Computed values

Q: What does r2SCAN give for LiCaSb (P-62m)?
A: The ρ is 3.72 g/cc and the cohesive energy is 3.17 eV/atom.

Task: estimate the r2SCAN result for PtSrF₆ (R3̄, rhombohedral).
Answer: ρ 5.26 g/cc, formation energy ΔE_cp relative to the most competing phases 27 meV per atom and cohesive energy 4.19 eV/atom

Q: What does r2SCAN give for BP (Fm3̄m, cubic)?
A: The ρ is 3.438 g/cc, the mean NN distance is 2.161 Å, the cell parameter a is 4.322 Å and the shortest interatomic distance involving B is 2.161 Å.
Experiment gives BP (sphalerite, F-43m) a density of 2.97 g/cm³ (theoretical (X-ray) density).

Task: estimate the r2SCAN result for Sr2CoInO5 (Ima2).
Answer: ρ 5.84 g/cc, formation energy ΔE_cp relative to the most competing phases 88 meV per atom, cohesive energy 4.98 eV/atom and density of states at the Fermi level 0.20 per eV per atom

Q: What does r2SCAN give for NaBr2 (C2/m)?
A: The ρ is 3.30 g/cc and the cohesive energy is 2.43 eV/atom.

Q: What does r2SCAN+rVV10 give for PaRbF₆ (Cmme, orthorhombic)?
A: The ρ is 5.12 g/cc and the cohesive energy is 5.54 eV/atom.

Task: estimate the r2SCAN+rVV10 result for W₂Au₃Rb₇O₈ (P4̄2m, tetragonal).
Answer: ρ 4.95 g/cc, formation energy ΔE_cp relative to the most competing phases 208 meV per atom and cohesive energy 4.39 eV/atom

Q: What does r2SCAN give for Na2LiAlH6 (P21/c)?
A: The ρ is 1.47 g/cc, the formation energy ΔE_cp relative to the most competing phases is -14 meV per atom and the cohesive energy is 2.44 eV/atom.
When Na2LiAlH6 (Fm-3m) is measured, the density is 1.405 g/cm³.

Q: What does r2SCAN give for Au₂LiF₆ (C2/c, monoclinic)?
A: The ρ is 6.46 g/cc and the cohesive energy is 3.06 eV/atom.

Task: estimate the r2SCAN+rVV10 result for SnKBr₅ (R32, rhombohedral).
Answer: ρ 4.02 g/cc, formation energy ΔE_cp relative to the most competing phases 47 meV per atom and cohesive energy 2.78 eV/atom

Task: estimate the r2SCAN+rVV10 result for CuKO₂ (Cmcm, orthorhombic).
Answer: ρ 3.33 g/cc, formation energy ΔE_cp relative to the most competing phases -66 meV per atom and cohesive energy 3.87 eV/atom

Q: What does r2SCAN+rVV10 give for γ-PdCl₂?
A: The ρ is 4.53 g/cc, the formation energy ΔE_cp relative to the most competing phases is -125 meV per atom and the cohesive energy is 3.05 eV/atom.
As measured, PdCl2 (orthorhombic, Pnnm) has a density of 4 g/cm³ (291 K). As measured, PdCl2 (phase not stated) has a cohesive energy of 2.83 eV per atom (heats of formation).

Q: What does PBE give for Fe₂PrSi₂ (I4/mmm, tetragonal)?
A: The ρ is 6.41 g/cc, the formation energy ΔE_cp relative to the most competing phases is -57 meV per atom and the density of states at the Fermi level is 0.69 per eV per atom.

Task: estimate the PBEsol result for AlIn₂As₃ (P3̄m1, trigonal).
Answer: ρ 6.306 g/cc, mean NN distance 2.727 Å, cell parameter a 3.916 Å, unit-cell edge length c 9.545 Å and average distance from the As site to its 6 nearest neighbors 2.767 Å

Q: What does r2SCAN give for AgPdHf (I4mm, tetragonal)?
A: The ρ is 12.38 g/cc, the cohesive energy is 4.92 eV/atom and the density of states at the Fermi level is 0.35 per eV per atom.

Task: estimate the r2SCAN result for Pd2Tl (P63/mmc).
Answer: ρ 13.21 g/cc, formation energy ΔE_cp relative to the most competing phases 45 meV per atom, cohesive energy 3.64 eV/atom and density of states at the Fermi level 0.32 per eV per atom